{"compound": "6H-SiC", "system": "at 600 K", "method": "r²SCAN", "phonon frequency below which 50% of the heat is carried [cm^-1]": 199, "phonon frequency below which 90% of the heat is carried [cm^-1]": 396}